Computed values

Within r2SCAN, amorphous Fe63B22Zr15 (remark: a learned potential made the glass; this method failed its lab check) is found to have a vibrational thermal conductivity at 300 K of 0.74 W/(m K).
Within r2SCAN, Fe57B20Hf13W10 metallic glass (remark: a learned potential made the glass; this method failed its lab check) is found to have a vibrational thermal conductivity at 300 K of 0.52 W/(m K).
Ti56Ni32Fe12 metallic glass was studied in r2SCAN (remark: a learned potential made the glass; this method failed its lab check), where its vibrational thermal conductivity at 300 K equals 0.90 W/(m K).
Within r2SCAN, amorphous Co67B16Si12Fe5 (remark: a learned potential made the glass; this method failed its lab check) is found to have a vibrational thermal conductivity at 300 K of 0.90 W/(m K).
Within r2SCAN, amorphous Fe56Hf18Si16Ta10 (remark: a learned potential made the glass; this method failed its lab check) is found to have a vibrational thermal conductivity at 300 K of 0.48 W/(m K).
Within r2SCAN, Fe57P20W13Co10 metallic glass (remark: a learned potential made the glass; this method failed its lab check) is found to have a vibrational thermal conductivity at 300 K of 0.65 W/(m K).